First-principles data

GGA-PBEsol run on CuSbTe2 (Pnma) finished: unit cell volume (Z = 4) = 445.5 Å³
r²SCAN run on RbO2H2F (P-42_1m, #113) finished: unit cell volume (Z = 8) = 632.2 Å³, volume per atom = 13.17 Å³
r²SCAN run on Au2DySi (Pnma, #62) finished: volume of the conventional unit cell = 303.4 Å³, number of atoms in the cell = 16
r2SCAN+rVV10 run on BaNaP (P4/nmm, #129) finished: unit-cell volume = 168.1 Å³, number of formula units Z = 2, volume per atom = 28.02 Å³